According to r2SCAN meta-GGA, Rh4Zn3Si (space group I4/mmm) has a density of states at the Fermi energy of 0.27 per eV per atom.

At the r2SCAN meta-GGA level, YZr2Ag (space group P4mm) shows a density of states at the Fermi energy of 0.73 per eV per atom.

According to r2SCAN meta-GGA, La12Ni6Sn (space group Im-3) has a density of states at the Fermi energy of 1.09 per eV per atom.

According to r2SCAN meta-GGA, Ba2Pt6GaSi (space group R-3m) has a density of states at the Fermi energy of 0.52 per eV per atom.

At the r2SCAN meta-GGA level, Pd3AuGa (space group P-1) shows a density of states at the Fermi energy of 0.39 per eV per atom.

According to r2SCAN meta-GGA, ZrTaNb14 (space group Cmmm) has a density of states at the Fermi energy of 1.42 per eV per atom.

According to r2SCAN meta-GGA, Y2Ni12P7 (space group P-6) has a density of states at the Fermi energy of 0.47 per eV per atom.

At the r2SCAN meta-GGA level, Pd13B2 (space group P-1) shows a density of states at the Fermi energy of 0.72 per eV per atom.

At the r2SCAN meta-GGA level, Hf4AlGe (space group P4/mcc) shows a density of states at the Fermi energy of 0.62 per eV per atom.

According to r2SCAN+rVV10, ZrTi2Se6 (space group C2/m) has a density of states at the Fermi energy of 0.074 per eV per atom.

According to r2SCAN meta-GGA, Sc5CBi2Sb (space group P4/mmm) has a density of states at the Fermi energy of 0.66 per eV per atom.

At the r2SCAN meta-GGA level, NpPtGa5 (space group P4/mmm) shows a density of states at the Fermi energy of 0.38 per eV per atom.

According to r2SCAN meta-GGA, Cu2AuAl2 (space group C2/m) has a density of states at the Fermi energy of 0.20 per eV per atom.

According to r2SCAN meta-GGA, Ni4Rh3Zn (space group I4/mmm) has a density of states at the Fermi energy of 0.83 per eV per atom.

At the r2SCAN meta-GGA level, TaFe4Ir (space group F-43m) shows a density of states at the Fermi energy of 1.06 per eV per atom.

According to r2SCAN meta-GGA, BaCu2In (space group R-3m) has a density of states at the Fermi energy of 0.53 per eV per atom.

According to r2SCAN meta-GGA, Y8SiAs4S3 (space group R-3m) has a density of states at the Fermi energy of 0.22 per eV per atom.

According to r2SCAN meta-GGA, Co3Ir (space group Cmmm) has a density of states at the Fermi energy of 0.83 per eV per atom.

At the r2SCAN meta-GGA level, MoMn2PtN (space group P4/mmm) shows a density of states at the Fermi energy of 0.71 per eV per atom.

According to r2SCAN meta-GGA, AgAu9Sn2 (space group P-1) has a density of states at the Fermi energy of 0.31 per eV per atom.

According to r2SCAN meta-GGA, RhPdPt (space group Pmmn) has a density of states at the Fermi energy of 1.57 per eV per atom.

According to r2SCAN meta-GGA, Zr2TiFe4As4 (space group Pm) has a density of states at the Fermi energy of 0.37 per eV per atom.

At the r2SCAN meta-GGA level, NiRuRh6 (space group P4/mmm) shows a density of states at the Fermi energy of 1.04 per eV per atom.

At the r2SCAN+rVV10 level, MnVTe3 (space group P21/m) shows a density of states at the Fermi energy of 0.37 per eV per atom.

At the r2SCAN meta-GGA level, Zr4CO (space group P2/m) shows a density of states at the Fermi energy of 0.70 per eV per atom.

According to r2SCAN meta-GGA, Tm5Co4Ge10 (space group P4/mbm) has a density of states at the Fermi energy of 0.44 per eV per atom.

At the r2SCAN meta-GGA level, Eu2OCl3 (space group C2/m) shows a density of states at the Fermi energy of 1.58 per eV per atom.

At the r2SCAN meta-GGA level, Cu6Au2Al (space group C2/m) shows a density of states at the Fermi energy of 0.26 per eV per atom.

According to r2SCAN meta-GGA, NiIrSn4 (space group P4/mmm) has a density of states at the Fermi energy of 0.29 per eV per atom.

According to r2SCAN meta-GGA, MgNi (space group Fd-3m) has a density of states at the Fermi energy of 0.72 per eV per atom.

According to r2SCAN meta-GGA, Ta2NbW (space group P4/mmm) has a density of states at the Fermi energy of 1.07 per eV per atom.

According to r2SCAN meta-GGA, Ru2MoGe (space group P4/mmm) has a density of states at the Fermi energy of 0.62 per eV per atom.